DFT results

According to MS1, tetragonal HfTiO4 (space group I4_1/a) has a volume of the unit cell of 254.5 Å³ and a number of formula units Z of 4.
At the r²SCAN+rVV10 level, orthorhombic AlInTe5 (space group Cmc2_1) shows a conventional cell volume (28 atoms) of 964.3 Å³.